formula & space group & theory & result \\
\hline
Ag2GeSTe2 & Cmc21 & DFT-r2SCAN & volume of the conventional unit cell (24 atoms) 669.6 Å³ \\
Ba2GaSbO6 & Fm-3m & DFT-r2SCAN & cell volume V (40 atoms) 523.5 Å³ \\